DFT results

r²SCAN0 run on Y11Al20MoO48 (F222) (remark: the magnetic order is undecided) finished: magnetic moment per formula unit = 1.00 μB
rev-vdW-DF2 run on orthorhombic SnI2·2H2O (Fmm2) finished: magnetic moment per formula unit = 0.00 μB
r²SCAN+U run on CrVW2O8 (Cmmm) finished: magnetic moment per formula unit = 7.00 μB
r²SCAN run on gamma-zinc chloride finished: magnetic moment per formula unit = 0.00 μB